compound; symmetry; functional; remark; result
amorphous (SiO2)0.526(GeO2)0.331(Al2O3)0.074(B2O3)0.069; -; r²SCAN; a learned potential made the glass; dielectric constant κ (static) 4.917
NaTi2O4; #62; r²SCAN+U; -; incompressibility 157 GPa